DFT results

At the r²SCAN level, Sc5Mg2RuIr2 (space group P4/mbm) shows a CIELAB lightness L* of 78, an a* (CIELAB colour) of 3, a color parameter b* of 5 and a chroma C* of 6.
At the r²SCAN level, Ca3Ga3Ge3O14 (space group P321) shows a computed band gap of 0.00 eV.
According to r2SCAN with HSE06 band edges, O incorporated on the Bi sublattice in Hf3Ni4Bi4 (space group I-42m) (site 4c at 0 0.5 0) (remark: further charges may be stable) has a number of unpaired electrons in the 0 charge state of 1 and a number of unpaired electrons in the -1 charge state of 0.00.
At the r2SCAN+rVV10 shifted to the HSE06 gap level, C10H6N4O4 (space group P21/c) shows a n at 589 nm along the indicatrix axis 34° from the crystallographic c axis of 1.70, a refractive index along the b axis at 589 nm of 1.93 and a refractive index n at 38° from [100] (λ = 589 nm) of 2.23.
According to GGA-PBEsol, Hf4P (space group Pm-3m) has a lowest zone-centre optic mode frequency (negative when imaginary) of -54.60 1/cm.
At the r2SCAN+rVV10 level, Cd2As2PI (space group C2/c) shows a number of 5p electrons per iodine atom in filled states of 5.6 and a centre of gravity of the occupied I 5p states with respect to the top of the valence band of -2.63 eV.
According to r2SCAN+rVV10, MnNi5 (space group Cmmm) (+3.38% shear strain between [100] and [010]) has an electronic density of states near the Fermi level (within about 0.2 eV) of 0.658 states/eV per atom, a spin polarization P close to the Fermi level of -55.07 %, a maximum local spin moment of 3.581 μ_B, an elastic strain energy of 5.875 meV/atom and a shear stress τ of 5.059 GPa.
According to r²SCAN, SrZn11Ga (space group C2/m) has a g(E_F) of 0.20 per eV per atom.